[r2SCAN] Ta3C2 (space group R-3c): R(450 nm) = 48 %, R(550 nm) = 55 %, R(633 nm) = 51 %, R(650 nm) = 52 %
[r2SCAN] LaPdAs2 (space group Cmcm, No. 63): R(450 nm) = 45 %, R(550 nm) = 49 %, R(633 nm) = 50 %, R(650 nm) = 49 %
[r2SCAN] NiRu2 (space group Cmcm, No. 63): R(450 nm) = 71 %, R(550 nm) = 72 %, R(633 nm) = 73 %, R(650 nm) = 73 %
[r2SCAN] AlW4S8 (space group F-43m): R(450 nm) = 38 %, R(550 nm) = 37 %, R(633 nm) = 34 %, R(650 nm) = 34 %
[r2SCAN] HoCoGa5 (space group P4/mmm, No. 123): R(450 nm) = 61 %, R(550 nm) = 53 %, R(633 nm) = 51 %, R(650 nm) = 52 %
[r2SCAN] Cu2Ag7 (space group I4/mmm, No. 139): R(450 nm) = 62 %, R(550 nm) = 86 %, R(633 nm) = 95 %, R(650 nm) = 96 %
[r2SCAN] La2Ru2Ga (space group C2/c): R(450 nm) = 57 %, R(550 nm) = 56 %, R(633 nm) = 55 %, R(650 nm) = 55 %
[r2SCAN] Y3Cu6Ga5 (space group Immm, No. 71): R(450 nm) = 49 %, R(550 nm) = 52 %, R(633 nm) = 56 %, R(650 nm) = 58 %
[r2SCAN] Sr2ZnGe2 (space group C2/m): R(450 nm) = 56 %, R(550 nm) = 48 %, R(633 nm) = 47 %, R(650 nm) = 47 %
[r2SCAN] Pd2Pt5Sn (space group Pbam, No. 55): R(450 nm) = 61 %, R(550 nm) = 66 %, R(633 nm) = 69 %, R(650 nm) = 69 %
[r2SCAN] Mg2Ag3Sn (space group P2/m, No. 10): R(450 nm) = 74 %, R(550 nm) = 74 %, R(633 nm) = 73 %, R(650 nm) = 73 %
[r2SCAN] Y3Ru2Rh (space group P4/mmm, No. 123): R(450 nm) = 38 %, R(550 nm) = 43 %, R(633 nm) = 50 %, R(650 nm) = 51 %
[r2SCAN] Ti3GaC (space group C2/m, No. 12): R(450 nm) = 43 %, R(550 nm) = 46 %, R(633 nm) = 47 %, R(650 nm) = 47 %
[r2SCAN] Ba7Pd2In2 (space group Cmmm, No. 65): R(450 nm) = 40 %, R(550 nm) = 39 %, R(633 nm) = 45 %, R(650 nm) = 45 %
[r2SCAN] ThOs2Ge2 (space group I4/mmm): R(450 nm) = 43 %, R(550 nm) = 41 %, R(633 nm) = 37 %, R(650 nm) = 37 %
[r2SCAN] LaYCuSi3 (space group Fmmm, No. 69): R(450 nm) = 44 %, R(550 nm) = 48 %, R(633 nm) = 51 %, R(650 nm) = 51 %